Simulation summary

Compound; Symmetry; Theory; Result
MoCo3; I4/mmm; DFT-PBEsol; volume of the conventional unit cell (Z = 2) 89.83 Å³
Cu2CrAlO4; C2/m; DFT-PBEsol; "cell volume V 162.8 Å³; number of atoms in the cell 16; volume per atom 10.18 Å³"
Y2AgAu3In2; P-4m2; TM; "cell volume 164.0 Å³; number of formula units Z 1"
Sn2Si; Imma; GFN1-xTB (tight binding); "cell volume 351.2 Å³; number of atoms in the cell 12; volume per atom 29.27 Å³"
Tl2La2PaS6; C2/m; r2SCAN+rVV10; "unit cell volume (22 atoms) 671.7 Å³; volume per atom 30.53 Å³"
NbCoPd4; P4/nmm; DFT-r2SCAN; "unit cell volume 176.0 Å³; number of atoms in the cell 12"
In2Ga2NSb3; P3m1; DFT-PBEsol; cell volume V (8 atoms) 211.0 Å³
Fe4Ni; I4/m; DFT-r2SCAN; "conventional cell volume 116.1 Å³; number of formula units Z 2"
TaNi3; P21/m; optB86b-vdW; "unit cell volume 193.8 Å³; number of atoms in the cell 16"
TiRh3Zn2; Cmmm; r2SCAN+rVV10; unit-cell volume (24 atoms) 324.2 Å³
Rh2AgIn3; P4/mmm; DFT-PBEsol; "volume of the unit cell 103.4 Å³; number of atoms in the cell 6"
Ni2SeTe; P-6m2; MACE-MPA-0 (machine-learned potential); "unit cell volume 69.01 Å³; number of formula units Z 1"
Ge2Sn2S3Se; Cm; SevenNet-l3i5 (machine-learned potential); "unit cell volume 390.4 Å³; number of atoms in the cell 16"
TiNbMo2; Imm2; DFT (LDA); volume of the conventional unit cell (8 atoms) 125.2 Å³
GeSn2Si; Cm; MACE-MPA-0 (machine-learned potential); "unit cell volume 479.0 Å³; number of formula units Z 4; volume per atom 29.94 Å³"
InAg7O4; C2/m; DFT-PBE; "unit cell volume (Z = 2) 462.5 Å³; volume per atom 19.27 Å³"
Y2PdSi3; P6/mmm; DFT-r2SCAN; "cell volume V (Z = 2) 233.5 Å³; volume per atom 19.46 Å³"
Hg2SeTe; R3m; HISS; "cell volume V (hexagonal axes) 760.0 Å³; number of atoms in the cell 24"
Fe4Al3Ge; P4/mmm; DFT-r2SCAN; "unit cell volume 98.56 Å³; number of formula units Z 1"
HfCdZn; P4/nmm; DFT-PBEsol; "volume of the conventional unit cell 111.0 Å³; number of formula units Z 2; volume per atom 18.50 Å³"
TiAl2; Fm-3m; DFT-PBEsol; "unit-cell volume 235.1 Å³; number of atoms in the cell 12"
Zn2SeTe; Pmn21; Stillinger-Weber (force field); "volume of the unit cell 204.8 Å³; number of formula units Z 2"
Mg3Zn3S2Te3Se; Cm; GAM; conventional cell volume (Z = 2) 673.1 Å³
In3TaS4; I-43m; DFT (LDA); volume of the unit cell (16 atoms) 396.0 Å³